Simulation summary

Compound & Space group & Theory & net magnetic moment per f.u. [Bohr magnetons] \\
\hline
Zn3BeTe4 & Pmn2_1 & r²SCAN+rVV10 & 0.00 \\